DFT results

Q: What does r2SCAN give for PtSnSi (space group R-3m, rhombohedral)?
A: The SC gap is 0.38 meV, the relative variation of the superconducting energy gap Δ is 18 %, the London penetration depth λL is 36 nm, the SC coherence length (ξ) is 340 nm, the electronic specific heat coefficient γ including electron-phonon enhancement is 4.2 mJ/(K² mol of formula units) and the sum of the spin-up and spin-down DOS at the Fermi energy is 0.35 per eV per atom.

Q: What does r2SCAN give for Sc3TlB (space group Pm-3m, cubic)?
A: The SC gap is 0.46 meV, the relative variation of the superconducting energy gap Δ is 45 %, the London penetration depth λL is 87 nm, the SC coherence length (ξ) is 82 nm, the electronic specific heat coefficient γ including electron-phonon enhancement is 15 mJ/(K² mol of formula units) and the sum of the spin-up and spin-down DOS at the Fermi energy is 0.79 per eV per atom.

Task: estimate the r2SCAN result for ScAu2In (space group Fm-3m, cubic).
Answer: SC gap 0.22 meV, relative variation of the superconducting energy gap Δ 57 %, London penetration depth λL 41 nm, SC coherence length (ξ) 450 nm, electronic specific heat coefficient γ including electron-phonon enhancement 6.8 mJ/(K² mol of formula units) and sum of the spin-up and spin-down DOS at the Fermi energy 0.43 per eV per atom

Task: estimate the r2SCAN result for Ti5CN4 (space group Immm, orthorhombic).
Answer: SC gap 1.2 meV, relative variation of the superconducting energy gap Δ 42 %, London penetration depth λL 38 nm, SC coherence length (ξ) 70 nm, electronic specific heat coefficient γ including electron-phonon enhancement 15 mJ/(K² mol of formula units) and sum of the spin-up and spin-down DOS at the Fermi energy 0.38 per eV per atom